DFT results

Crystal & Symmetry & Case & Theory & Remark & Result \\
\hline
trigonal CaAgGaF$_{6}$ (calcium silver gallium fluoride) & P$\bar{3}$1c, No. 163 & p-type carriers & HSE06 + spin-orbit coupling & The holes are so heavy that they may hop rather than move in bands, which the calculation assumes & thermopower at 300 K for a doping level of 1e+18 cm⁻³ 796 μV/K; thermopower at 300 K for a doping level of 1e+19 cm⁻³ 598 μV/K; thermopower at 300 K for a doping level of 1e+20 cm⁻³ 399 μV/K; thermopower at 300 K for a doping level of 1e+21 cm⁻³ 200 μV/K \\
BaAl2O4 & P212121 & - & r²SCAN & - & effective mass of electrons 0.47 m_e \\